[r²SCAN] orthorhombic Al₅GaZr₂ (space group Pbam): imaginary part of the interband dielectric function at 3 eV = 17, imaginary part of the interband dielectric function at 5 eV = 15
[r²SCAN] cubic SnMgLa₂ (space group Fm-3m): imaginary part of the interband dielectric function at 0.5 eV = 25, imaginary part of the interband dielectric function at 0.75 eV = 42, imaginary part of the interband dielectric function at 1 eV = 33, imaginary part of the interband dielectric function at 1.25 eV = 31, imaginary part of the interband dielectric function at 1.5 eV = 20, imaginary part of the interband dielectric function at 2 eV = 19
[r²SCAN] V2Pd3 (space group I4/mmm): imaginary part of the interband dielectric function at 3 eV = 19, imaginary part of the interband dielectric function at 5 eV = 8.0
[r²SCAN] tetragonal W₂LaGe₂C (space group P4/mmm): imaginary part of the interband dielectric function at 0.5 eV = 29, imaginary part of the interband dielectric function at 0.75 eV = 25, imaginary part of the interband dielectric function at 1 eV = 26, imaginary part of the interband dielectric function at 1.25 eV = 20, imaginary part of the interband dielectric function at 1.5 eV = 19, imaginary part of the interband dielectric function at 2 eV = 23